Calculated properties

yttrium scandate (space group R-3, #148)
functional: r2SCAN
rms displacement along one axis at 298 K (Y): 0.068 Å
rms displacement along one axis at 298 K (Sc): 0.065 Å
rms displacement along one axis at 298 K (O): 0.078 Å